Calculated properties

Cd3Hg2SSe4 (R3m)
functional: GGA-PBEsol
volume of the unit cell (hexagonal axes): 830.9 Å³
number of formula units Z: 3

Ca2H3NO6 (P-62m)
functional: r²SCAN
volume of the unit cell (12 atoms): 115.6 Å³
volume per atom: 9.636 Å³

Hg2SeTe (P-4m2)
functional: LDA
unit-cell volume: 123.9 Å³
number of formula units Z: 1
volume per atom: 30.98 Å³

Na2TaNbO6 (Fm-3m)
functional: LAK
conventional cell volume: 499.2 Å³
number of formula units Z: 4

BiSbSSe2 (C2/m)
functional: rVV10
volume of the unit cell (20 atoms): 561.8 Å³

CrCuPd6 (P4/mmm)
functional: HSE
remark: not the ground state
unit cell volume: 117.0 Å³
number of atoms in the cell: 8
volume per atom: 14.62 Å³

SnGe2Te3 (Cm)
functional: GGA-PBE
cell volume V: 363.2 Å³
number of atoms in the cell: 12

Ti6PdIn (Pm-3)
functional: r²SCAN
unit-cell volume (Z = 1): 136.0 Å³
volume per atom: 17.00 Å³